Formula; Space group; Functional; Remark; Result
Pt14CuGe (platinum copper germanide); #160; GGA-PBEsol; -; volume of the unit cell (hexagonal axes, Z = 3) 710.9 Å³
BaLiO6RuSr; #216; r2SCAN+rVV10; -; "conventional cell volume (40 atoms) 490.7 Å³; volume per atom 12.27 Å³"
Fe-Co-Ni compound FeCoNi2; #51; GGA-PBEsol; -; "volume of the conventional unit cell 84.40 Å³; number of formula units Z 2"
WHfMoO6 (tungsten hafnium molybdenum oxide); #149; HISS; -; "cell volume 102.0 Å³; number of atoms in the cell 9"
BaSrTi2O6 (barium strontium titanium oxide); #44; rigid-ion Morse (force field); doubtful; conventional cell volume (20 atoms) 249.2 Å³
Cu2Nb2O7 (copper niobium oxide); #12; HSE; -; "volume of the unit cell (Z = 2) 297.7 Å³; volume per atom 13.53 Å³"
BiGe2SbTe5; #8; MACE-MPA-0 (machine-learned potential); -; "volume of the conventional unit cell 596.8 Å³; number of formula units Z 2"
SrTa2P2 (strontium tantalum phosphide); #139; r²SCAN; -; unit cell volume (10 atoms) 206.2 Å³
Ti-W compound TiW3; #225; GGA-PBEsol; -; unit cell volume (Z = 4) 248.4 Å³
AlBN2; R-3m; r²SCAN; -; cell volume (hexagonal axes, Z = 3) 112.1 Å³
Ag3NaSe4Si; #215; MS1; -; "cell volume 266.8 Å³; number of atoms in the cell 9; volume per atom 29.65 Å³"
CHfNTi; #8; GGA-PBEsol; -; conventional cell volume (16 atoms) 172.9 Å³